Task: estimate the r2SCAN with HSE06 band edges result for O replacing P (O_P) in Ca₃InP₃ (Pnma, #62) (4c position, (x, y, z) = (0.1, 0.25, 0.89)) (remark: further charges may be stable).
Answer: zero phonon line (electron capture at charge +1) 0.93 eV and relaxation energy (electron capture at charge +1) 1.17 eV

Q: What does SevenNet-l3i5 (machine-learned potential) give for Al₂In₂P₃Sb (Cm, #8) (keeping the In₂Al₂As₃Sb lattice)?
A: The lowest optical phonon at the zone centre (negative if imaginary) is 67.01 cm⁻¹.